Computed values

formula & space group & method & result \\
\hline
La4MgZn2 & R-3m & r2SCAN meta-GGA & plasma frequency 2.54 eV; rms Fermi velocity 2.72 ×10⁵ m/s; resistivity times mean free path 22.2 ×10⁻¹⁶ Ω m²; lowest plasma frequency 2.37 eV; highest plasma frequency 2.62 eV; resistivity times mean free path along best axis 20.8 ×10⁻¹⁶ Ω m² \\
ordered SrIn2.5Al1.5 & P-4m2 & r2SCAN meta-GGA & plasma frequency 3.84 eV; rms Fermi velocity 8.45 ×10⁵ m/s; resistivity times mean free path 31.0 ×10⁻¹⁶ Ω m²; lowest plasma frequency 1.84 eV; highest plasma frequency 4.52 eV; resistivity times mean free path along best axis 22.9 ×10⁻¹⁶ Ω m² \\
TaWMo6 & P4/mmm & r2SCAN meta-GGA & plasma frequency 5.98 eV; rms Fermi velocity 7.69 ×10⁵ m/s; resistivity times mean free path 11.5 ×10⁻¹⁶ Ω m²; lowest plasma frequency 5.95 eV; highest plasma frequency 6.02 eV; resistivity times mean free path along best axis 11.0 ×10⁻¹⁶ Ω m² \\
La2Ru2Al & Cmce & r2SCAN meta-GGA & plasma frequency 2.87 eV; rms Fermi velocity 3.41 ×10⁵ m/s; resistivity times mean free path 22.7 ×10⁻¹⁶ Ω m²; lowest plasma frequency 2.72 eV; highest plasma frequency 3.00 eV; resistivity times mean free path along best axis 20.2 ×10⁻¹⁶ Ω m² \\
molybdenum phosphide & Pnma & r2SCAN meta-GGA & plasma frequency 3.44 eV; rms Fermi velocity 3.76 ×10⁵ m/s; resistivity times mean free path 16.4 ×10⁻¹⁶ Ω m²; lowest plasma frequency 2.63 eV; highest plasma frequency 3.96 eV; resistivity times mean free path along best axis 12.6 ×10⁻¹⁶ Ω m² \\
Sr3AgAu3 & C2/m & r2SCAN meta-GGA & plasma frequency 3.20 eV; rms Fermi velocity 4.60 ×10⁵ m/s; resistivity times mean free path 25.2 ×10⁻¹⁶ Ω m²; lowest plasma frequency 2.77 eV; highest plasma frequency 3.70 eV; resistivity times mean free path along best axis 21.8 ×10⁻¹⁶ Ω m² \\
YAu4In3 & R-3m & r2SCAN meta-GGA & plasma frequency 5.65 eV; rms Fermi velocity 8.08 ×10⁵ m/s; resistivity times mean free path 13.4 ×10⁻¹⁶ Ω m²; lowest plasma frequency 5.01 eV; highest plasma frequency 5.94 eV; resistivity times mean free path along best axis 12.5 ×10⁻¹⁶ Ω m² \\
PuPdPH & P-6m2 & r2SCAN meta-GGA & plasma frequency 1.89 eV; rms Fermi velocity 1.79 ×10⁵ m/s; resistivity times mean free path 31.4 ×10⁻¹⁶ Ω m²; lowest plasma frequency 1.13 eV; highest plasma frequency 2.86 eV; resistivity times mean free path along best axis 15.3 ×10⁻¹⁶ Ω m² \\
La2Ta3Ge4 & P2_1/c & r2SCAN meta-GGA & plasma frequency 2.24 eV; rms Fermi velocity 2.59 ×10⁵ m/s; resistivity times mean free path 27.6 ×10⁻¹⁶ Ω m²; lowest plasma frequency 1.96 eV; highest plasma frequency 2.45 eV; resistivity times mean free path along best axis 21.8 ×10⁻¹⁶ Ω m² \\
Mg3RuPd2In3 & P-62m & r2SCAN meta-GGA & plasma frequency 3.90 eV; rms Fermi velocity 5.67 ×10⁵ m/s; resistivity times mean free path 19.2 ×10⁻¹⁶ Ω m²; lowest plasma frequency 3.83 eV; highest plasma frequency 4.02 eV; resistivity times mean free path along best axis 17.6 ×10⁻¹⁶ Ω m² \\
TiNb2Sn & P4_2/mmc & r2SCAN meta-GGA & plasma frequency 3.39 eV; rms Fermi velocity 2.64 ×10⁵ m/s; resistivity times mean free path 12.5 ×10⁻¹⁶ Ω m²; lowest plasma frequency 3.35 eV; highest plasma frequency 3.48 eV; resistivity times mean free path along best axis 11.7 ×10⁻¹⁶ Ω m² \\
Sc6Au5In & Immm & r2SCAN meta-GGA & plasma frequency 4.04 eV; rms Fermi velocity 4.67 ×10⁵ m/s; resistivity times mean free path 14.8 ×10⁻¹⁶ Ω m²; lowest plasma frequency 3.92 eV; highest plasma frequency 4.27 eV; resistivity times mean free path along best axis 13.7 ×10⁻¹⁶ Ω m² \\
Ba3In8Ge3 & Immm & r2SCAN meta-GGA & plasma frequency 3.27 eV; rms Fermi velocity 5.41 ×10⁵ m/s; resistivity times mean free path 26.5 ×10⁻¹⁶ Ω m²; lowest plasma frequency 2.94 eV; highest plasma frequency 3.72 eV; resistivity times mean free path along best axis 20.9 ×10⁻¹⁶ Ω m² \\
Y4Co4In & C2/m & r2SCAN meta-GGA & plasma frequency 1.77 eV; rms Fermi velocity 2.12 ×10⁵ m/s; resistivity times mean free path 36.2 ×10⁻¹⁶ Ω m²; lowest plasma frequency 1.25 eV; highest plasma frequency 2.26 eV; resistivity times mean free path along best axis 24.8 ×10⁻¹⁶ Ω m² \\
Hf2V3Si4 & P21/c & r2SCAN meta-GGA & plasma frequency 2.80 eV; rms Fermi velocity 3.06 ×10⁵ m/s; resistivity times mean free path 20.3 ×10⁻¹⁶ Ω m²; lowest plasma frequency 2.58 eV; highest plasma frequency 3.01 eV; resistivity times mean free path along best axis 18.4 ×10⁻¹⁶ Ω m² \\
CuInTiTe3 & Cmcm & r²SCAN+rVV10 & plasma frequency 1.25 eV; rms Fermi velocity 3.21 ×10⁵ m/s; resistivity times mean free path 111 ×10⁻¹⁶ Ω m²; lowest plasma frequency 0.96 eV; highest plasma frequency 1.47 eV; resistivity times mean free path along best axis 85.2 ×10⁻¹⁶ Ω m² \\
YTe2 & C2/m & r²SCAN+rVV10 & plasma frequency 0.93 eV; rms Fermi velocity 3.07 ×10⁵ m/s; resistivity times mean free path 188 ×10⁻¹⁶ Ω m²; lowest plasma frequency 0.48 eV; highest plasma frequency 1.13 eV; resistivity times mean free path along best axis 137 ×10⁻¹⁶ Ω m² \\
Ba2RhPt4Sb3 & P-4m2 & r2SCAN meta-GGA & plasma frequency 3.62 eV; rms Fermi velocity 4.55 ×10⁵ m/s; resistivity times mean free path 18.3 ×10⁻¹⁶ Ω m²; lowest plasma frequency 2.44 eV; highest plasma frequency 4.08 eV; resistivity times mean free path along best axis 14.8 ×10⁻¹⁶ Ω m² \\
Y2NbPt3Si4 & P-4m2 & r2SCAN meta-GGA & plasma frequency 3.15 eV; rms Fermi velocity 4.67 ×10⁵ m/s; resistivity times mean free path 26.8 ×10⁻¹⁶ Ω m²; lowest plasma frequency 1.18 eV; highest plasma frequency 3.77 eV; resistivity times mean free path along best axis 18.8 ×10⁻¹⁶ Ω m² \\
Zr2Ta & C2/m & r2SCAN meta-GGA & plasma frequency 3.63 eV; rms Fermi velocity 3.52 ×10⁵ m/s; resistivity times mean free path 14.3 ×10⁻¹⁶ Ω m²; lowest plasma frequency 2.81 eV; highest plasma frequency 4.27 eV; resistivity times mean free path along best axis 10.6 ×10⁻¹⁶ Ω m² \\
Ti2FeGa3 & P63/mmc & r2SCAN meta-GGA & plasma frequency 2.14 eV; rms Fermi velocity 2.00 ×10⁵ m/s; resistivity times mean free path 23.1 ×10⁻¹⁶ Ω m²; lowest plasma frequency 1.84 eV; highest plasma frequency 2.65 eV; resistivity times mean free path along best axis 14.5 ×10⁻¹⁶ Ω m² \\
BaRhSiN & P4/nmm & r2SCAN meta-GGA & plasma frequency 1.55 eV; rms Fermi velocity 4.60 ×10⁵ m/s; resistivity times mean free path 101 ×10⁻¹⁶ Ω m²; lowest plasma frequency 0.78 eV; highest plasma frequency 1.81 eV; resistivity times mean free path along best axis 75.6 ×10⁻¹⁶ Ω m² \\
Ni4InSe8 & F-43m & r2SCAN meta-GGA & plasma frequency 2.27 eV; rms Fermi velocity 3.89 ×10⁵ m/s; resistivity times mean free path 39.8 ×10⁻¹⁶ Ω m²; spin polarisation of current 77 % \\
Y2Sn3Sb & I4_1/amd & r2SCAN meta-GGA & plasma frequency 3.48 eV; rms Fermi velocity 5.81 ×10⁵ m/s; resistivity times mean free path 25.7 ×10⁻¹⁶ Ω m²; lowest plasma frequency 2.64 eV; highest plasma frequency 3.84 eV; resistivity times mean free path along best axis 21.9 ×10⁻¹⁶ Ω m² \\
SrPt2ZnGa2 & P-3m1 & r2SCAN meta-GGA & plasma frequency 6.31 eV; rms Fermi velocity 9.10 ×10⁵ m/s; resistivity times mean free path 12.1 ×10⁻¹⁶ Ω m²; lowest plasma frequency 2.67 eV; highest plasma frequency 7.49 eV; resistivity times mean free path along best axis 8.86 ×10⁻¹⁶ Ω m² \\
YScMo2C3 & Cm & r2SCAN meta-GGA & plasma frequency 2.58 eV; rms Fermi velocity 3.32 ×10⁵ m/s; resistivity times mean free path 27.4 ×10⁻¹⁶ Ω m²; lowest plasma frequency 1.92 eV; highest plasma frequency 3.20 eV; resistivity times mean free path along best axis 18.0 ×10⁻¹⁶ Ω m² \\
Hf2MnSi2 & C2/m & r2SCAN meta-GGA & plasma frequency 2.04 eV; rms Fermi velocity 2.13 ×10⁵ m/s; resistivity times mean free path 29.6 ×10⁻¹⁶ Ω m²; lowest plasma frequency 1.51 eV; highest plasma frequency 2.37 eV; resistivity times mean free path along best axis 23.1 ×10⁻¹⁶ Ω m² \\
Rb2SrInSb2 & Ibam & r²SCAN+rVV10 & plasma frequency 1.89 eV; rms Fermi velocity 4.45 ×10⁵ m/s; resistivity times mean free path 62.9 ×10⁻¹⁶ Ω m²; lowest plasma frequency 0.74 eV; highest plasma frequency 2.73 eV; resistivity times mean free path along best axis 31.5 ×10⁻¹⁶ Ω m² \\
TaVPt2 & P4/mmm & r2SCAN meta-GGA & plasma frequency 4.56 eV; rms Fermi velocity 4.18 ×10⁵ m/s; resistivity times mean free path 11.6 ×10⁻¹⁶ Ω m²; lowest plasma frequency 4.20 eV; highest plasma frequency 5.20 eV; resistivity times mean free path along best axis 11.2 ×10⁻¹⁶ Ω m² \\
delta-U2Ti & - & r2SCAN meta-GGA & plasma frequency 3.90 eV; rms Fermi velocity 2.73 ×10⁵ m/s; resistivity times mean free path 9.44 ×10⁻¹⁶ Ω m²; lowest plasma frequency 3.58 eV; highest plasma frequency 4.47 eV; resistivity times mean free path along best axis 7.11 ×10⁻¹⁶ Ω m² \\
Ti5Sn2As2 & Cmce & r2SCAN meta-GGA & plasma frequency 1.70 eV; rms Fermi velocity 2.30 ×10⁵ m/s; resistivity times mean free path 42.9 ×10⁻¹⁶ Ω m²; lowest plasma frequency 1.61 eV; highest plasma frequency 1.76 eV; resistivity times mean free path along best axis 37.8 ×10⁻¹⁶ Ω m² \\
Ti5Sn2N3 & R-3m & r2SCAN meta-GGA & plasma frequency 4.14 eV; rms Fermi velocity 3.55 ×10⁵ m/s; resistivity times mean free path 11.7 ×10⁻¹⁶ Ω m²; lowest plasma frequency 3.01 eV; highest plasma frequency 4.60 eV; resistivity times mean free path along best axis 9.64 ×10⁻¹⁶ Ω m² \\